Calculated properties

AgAlTi2O6 (C2/m) by r²SCAN → unit cell volume 872.8 Å³, number of formula units Z 8
orthorhombic Ta₂NiS₅ (Cmcm, no. 63) by PET-MAD-S 1.6+D3(BJ) (machine-learned potential) → unit cell volume 628.2 Å³, number of formula units Z 4, volume per atom 19.63 Å³
trigonal InAl₂NAs₂ (P3m1, no. 156) by GGA-PBEsol (remark: doubtful: it relaxed to a cell whose proportions differ from the given one's by over 8%) → unit cell volume 120.3 Å³, number of atoms in the cell 6
LaMg3N3 (P63/mmc) by r²SCAN → unit cell volume 200.3 Å³, number of atoms in the cell 14
fcc Pt by GFN1-xTB (tight binding) → unit cell volume (4 atoms) 69.11 Å³, volume per atom 17.28 Å³
Pd3Fe (Pmmn) by MEAM (force field) → unit cell volume 114.0 Å³, number of formula units Z 2
orthorhombic HfZrTi₂VN₅ (Imm2, no. 44) by GGA-PBEsol → unit cell volume 203.0 Å³, number of formula units Z 2
tetragonal CeNi₂B₂C (I4/mmm, no. 139) by r²SCAN-L → unit cell volume 134.3 Å³, number of atoms in the cell 12
orthorhombic NbAg₅Sn₂ (Pmm2, no. 25) by GGA-PBEsol → unit cell volume 146.2 Å³, number of formula units Z 1, volume per atom 18.27 Å³
Y2NiRu3 (R-3m) by r²SCAN → unit cell volume (hexagonal axes) 306.0 Å³, number of formula units Z 3, volume per atom 17.00 Å³
orthorhombic HfSnO₄ (Cmmm, no. 65) by GGA-PBEsol → unit cell volume (12 atoms) 147.7 Å³
monoclinic ordered Mg₀.₂₅Cd₀.₂₅Zn₀.₅O (Pm, no. 6) by WC → unit cell volume 103.0 Å³, number of atoms in the cell 8